First-principles data

crystal	space group	system	functional	result
B2 RhTi	#221	(110) surface, top layer RhTi, then RhTi	r²SCAN	average surface stress (fxx + fyy)/2 (positive in tension) 3.4 N/m
Pt4Ag	-	(101) film, about 10 Å thick ({531} on the underlying cubic axes)	PBEsol	work function φ 5.27 eV